First-principles data

[r2SCAN+rVV10] Fe3As2O8 in P-1, +1% biaxial strain in the (001) plane: maximum atom-resolved spin moment = 3.498 μ_B
[HSE06 + SOC] trigonal SrCaMgF6 in P-31c, no. 163, electrons as charge carriers: thermopower at room temperature for a doping level of 1e+18 cm⁻³ = -418 μV/K, thermopower at room temperature for a doping level of 1e+19 cm⁻³ = -224 μV/K, thermopower at room temperature for a doping level of 1e+20 cm⁻³ = -72 μV/K
[r²SCAN] cubic Er4Os7Ge6 in Im-3m, no. 229: density of states at the Fermi energy = 0.88 per eV per atom
[r²SCAN] MgTi2O5 in C2/c, at 600 K: κ_lat = 4.0 W m-1 K-1, lattice thermal conductivity κl in the absence of isotopic disorder = 4.0 W m-1 K-1, phonon thermal conductivity κph in grains of size 100 nm = 3.5 W m-1 K-1, lattice thermal diffusivity αL = 1.1 mm²/s, isochoric volumetric heat capacity = 3.61 MJ/(m³ K), Cv-weighted anharmonic phonon linewidth as % of frequency = 5.8
[r²SCAN] monoclinic AgGaAl4 in P2/c, no. 13: minimum Ga–Al interatomic distance = 2.77 Å, distance between nearest aluminum atoms = 2.78 Å, minimum Ag–Al interatomic distance = 2.79 Å
[r2SCAN+U] orthorhombic FeAlTiO5 in Cmc2_1, no. 36: cV(298 K) = 0.677 J/g·K
[AM05+SOC] cubic IrAl2 in Fm-3m, no. 225: DOS within ~0.2 eV of EF = 0.407 states/eV per atom, mean Fermi speed = 8.237 10⁵ m/s
[r2SCAN+rVV10] monoclinic La2AtBr5 in Pm, no. 6: average partial charge on lanthanum by Bader partitioning = 1.98 e, average partial charge on astatine by Bader partitioning = -0.53 e, average partial charge on bromine by Bader partitioning = -0.69 e
[optB88-vdW] HfTiS2Se2 in C2/m: computed bandgap energy = 0.00 eV
[rVV10] rhombohedral CaMgSbCl in R-3m, no. 166, at the lattice parameters of CaMgAsCl: frequency of the lowest Γ-point optical mode (negative values denote imaginary frequencies) = 68.99 cm^-1
[r2SCAN+U] monoclinic trirutile CrTa2O6: hole effective mass along a = 1.4 m_0, effective hole mass parallel to b = 1.4 m_0, effective mass of holes along c* = 35 m_0
[r2SCAN+U] rhodochrosite (MnCO3), (01-12) facet, top layer half a layer of CO, then O: computed Eg(surface) = 3.92 eV